First-principles data

According to r²SCAN+rVV10, HgIn4P4S (R3m) (300 K) has a lattice thermal conductivity of 4.7 W/(m·K), an isotopically pure κph of 4.7 W/(m·K), a lattice thermal conductivity at a grain size of 100 nm of 3.5 W/(m·K), a lattice thermal diffusivity (D_lat) of 3.2 mm²/s, a CV of 1.48 MJ/(m³ K) and a Cv-weighted anharmonic phonon linewidth as % of frequency of 1.8. At the r2SCAN level, BaSrBiSbO6 (F-43m) shows a ρ_calc of 6.99 g/cm3. According to PBEsol, Hg5S4Te (I-4) has a lowest zone-center optical phonon frequency (negative if imaginary) of 24.70 cm⁻¹, a lattice thermal conductivity (κxx + κyy + κzz)/3 at room temperature of 0.829 W/(m·K), a κph(300 K) perpendicular to the c axis of 0.845 W/(m·K), a c-axis κ_lat at room temperature of 0.797 W/(m·K) and an average κL at room temperature (isotopically pure) of 0.830 W/(m·K). At the r²SCAN with HSE06 band edges level, an antimony vacancy (V_Sb) in SrMgSbF (P4/nmm) (defect formation energy minimized over growth conditions) shows a formation energy E_f of the defect with charge +2 for a Fermi level at the top of the valence band of -0.05 eV, a formation energy E_f of the defect with charge +1 for a Fermi level at the top of the valence band of 0.16 eV, a formation energy E_f of the defect with charge 0 for a Fermi level at the top of the valence band of 1.62 eV, a formation energy E_f of the defect with charge -1 for a Fermi level at the top of the valence band of 3.42 eV and a formation energy E_f of the defect with charge -2 for a Fermi level at the top of the valence band of 5.68 eV. According to PBEsol, FrTl2NbSeS3 (Cm) has a mean electronic dielectric constant ε∞ of 6.268 and a polarization-averaged long-wavelength refractive index of 2.504. At the r²SCAN with HSE06 band edges level, a magnesium-on-indium substitution (Mg_In) in Ag2InBS4 (I-4) (defect formation energy minimized over growth conditions) shows a defect formation energy at mid-gap of 0.03 eV. At the optB88-vdW level, La2CoNiO6 (R-3) (+3.6% shear strain between [11-20] and [1-100]) shows an average DOS within approximately ±0.2 eV of the Fermi level of 0.647 states/eV per atom, a spin polarization near the Fermi level of -48.33 % and a maximum local spin moment of 0.969 μB. At the PBEsol level, TiSi4C5 (I-4) shows a lowest zone-center optical phonon frequency (negative if imaginary) of 284.4 cm⁻¹, a mean electronic dielectric constant ε∞ of 9.869, a lattice thermal conductivity (κxx + κyy + κzz)/3 at room temperature of 110.3 W/(m·K), a κph(300 K) perpendicular to the c axis of 108.7 W/(m·K), a c-axis κ_lat at room temperature of 113.5 W/(m·K) and an average κL at room temperature (isotopically pure) of 119.3 W/(m·K). According to r²SCAN+rVV10, a dilute As solute in hexagonal Sb2Te (P-3m1) (remark: it replaces Te; with a chemical potential of -0.22 eV for the replaced atom) has a solution enthalpy referenced to the pure solute element of -0.08 eV. According to LDA, CsCl-type PuS has a bulk modulus of 110 GPa. Measurements on PuS (Fm-3m) find a bulk modulus of 119 GPa. According to HSE06, ZnZr2Sn (I4/mmm) has a volume per atom of 20.2 Å³ per atom. According to r2SCAN, SrAgGa2 (Cmcm) has an optical reflectivity R at 450 nm of 56 %, an optical reflectivity R at 550 nm of 59 %, an optical reflectivity R at 633 nm of 62 % and an optical reflectivity R at 650 nm of 63 %. At the r2SCAN level, YTiNbO6 (P21/c) shows a mean Bader charge on yttrium atoms of 2.30 e, a mean Bader charge on titanium atoms of 2.33 e, a mean Bader charge on niobium atoms of 2.86 e and a mean Bader charge on oxygen atoms of -1.25 e. According to r²SCAN+rVV10, CsNpTe2 (P63/mmc) has an average QTAIM atomic volume of Cs of 40.2 Å^3, an average QTAIM atomic volume of Np of 24.3 Å^3 and an average QTAIM atomic volume of Te of 49.2 Å^3. At the r2SCAN level, Hf4Ni3Al16 (P4/mmm) shows a shortest Ni–Al bond length of 2.29 angstrom, a nearest-neighbour spacing d(Al–Al) of 2.60 angstrom and a shortest Hf–Al bond length of 2.90 angstrom. According to r²SCAN with HSE06 band edges, interstitial platinum (Pt_i) in cooperite (PtS) (defect formation energy minimized over growth conditions) (remark: further charges may be stable) has a formation energy E_f of the defect with charge +2 for a Fermi level at the top of the valence band of 2.42 eV, a formation energy E_f of the defect with charge +1 for a Fermi level at the top of the valence band of 2.88 eV and a formation energy E_f of the defect with charge 0 for a Fermi level at the top of the valence band of 3.94 eV. According to r2SCAN, MnNi14Ir (Amm2) has an E_f of -0.02 eV/atom. According to derived from diffusion Monte Carlo on cohesion (with LDA's fixed nodes) and from the RPA on formation and cohesion (on r²SCAN's orbitals), Mg2SiO4 (Fd-3m) has a RPA underestimate of E_coh of 0.21 eV/atom. At the r2SCAN level, Mn5Si (Cmmm) shows a d ln M/d ln V of 0.95 and a hydrostatic bulk modulus of 91.5 GPa. According to r²SCAN+rVV10 with HSE06 band edges, zinc-blende AlSb(100) on cubic CdSe(100), coincidence cell 3 (remark: this method missed its lab check) has a conduction band offset Ec(AlSb) − Ec(CdSe) of 0.99 eV. According to r²SCAN with HSE06's shift, amorphous Te-Sb-Ge (36 at.% Sb and 8 at.% Ge, balance Te) (remark: a learned potential made the glass; this method failed a lab check: Tauc gap, between like materials) has a calculated Tauc optical gap of 0.544 eV. At the r2SCAN level, Sr2Ni4Ga3 (Cmce) shows a product of resistivity and electron mean free path along the least favourable axis of 20.9 ×10⁻¹⁶ Ω m². According to r²SCAN+rVV10, K3Pb2US6 (C2/m) has an occupation n_5f per U atom of 2.8, a centre of gravity of the occupied U 5f states with respect to the top of the valence band of -0.76 eV, an occupation n_3p per S atom of 4.7 and a centre of gravity of the occupied S 3p states with respect to the top of the valence band of -1.83 eV. According to r2SCAN, Sr3WN4 (Pmn21) (remark: signs depend on the cell's orientation) has a purely electronic Pockels coefficient r33 of 1.85 pm/V, a purely electronic Pockels coefficient r23 of -1.08 pm/V, a purely electronic Pockels coefficient r13 of -1.10 pm/V, a purely electronic Pockels coefficient r51 of -1.09 pm/V and a purely electronic Pockels coefficient r42 of -1.06 pm/V. According to r2SCAN, ScFe4Al8 (I4/mmm) has a product of resistivity and electron mean free path along the least favourable axis of 26.6 ×10⁻¹⁶ Ω m² and a transport spin polarization Pt of 13 %. According to r²SCAN+rVV10, Ca5GeBr12 (C2/m) has an average QTAIM atomic volume of Ca of 13.7 Å^3, an average QTAIM atomic volume of Ge of 17.8 Å^3 and an average QTAIM atomic volume of Br of 39.9 Å^3. According to r²SCAN+U, CoFeP2O7 (P1) has a shortest P–O bond length of 1.51 angstrom, a shortest Co–O bond length of 2.00 angstrom and a shortest Fe–O bond length of 2.04 angstrom. According to r2SCAN, ScZr2Ni (Cmcm) has a bare Drude plasma energy of 2.82 eV, a smallest principal Drude plasma energy ħω_p of 2.50 eV, a lowest plasmon energy of 15.49 eV, a −ε′/ε″ (633 nm) of 0.13, a solar absorptance at zero transmittance of 39 % and a visible transmittance T_vis at a film thickness of 10 nm of 19 %. At the r2SCAN level, YbPtIn4 (Cmcm) shows an imaginary dielectric function ε2 (interband only) at 3 eV of 12 and an imaginary dielectric function ε2 (interband only) at 5 eV of 4.6. According to r2SCAN, MnFeGe2 (Pmn21) has a largest atomic magnetic moment of 3.06 μB, a Js of 0.97 T, an unsigned degree of spin polarisation at EF of 39 % and a min(E_non-FM) − EFM of 11.4 meV per magnetic atom. According to HSE06, CsNa2SbO4 (I-42m) has a calculated minimum direct energy gap of 4.26 eV, a calculated Eg (with SOC) of 4.20 eV and a calculated direct band gap with SOC of 4.20 eV. According to r2SCAN, LaCo3P2 (Pmmn) has a N(EF) of 0.54 per eV per atom.